Computed values

crystal  symmetry  method  remark  result
Am  Fm-3m, No. 225  r2SCAN meta-GGA  -  DOS(E_F) (with SOC) 1.68 per eV per atom
CCaFO3Rb  P-62m, No. 189  r2SCAN meta-GGA  signs depend on the cell's orientation  second-order non-linear optical coefficient d11 1.18 pm/V
ordered Hg0.5Zn0.5Se0.5Te0.5  Cc, No. 9  DFT (PBEsol)  -  formation energy -0.34 eV/atom
AgK5O2Po  P4/mmm, No. 123  DFT (PBEsol)  -  calculated E_g (direct) 1.482 eV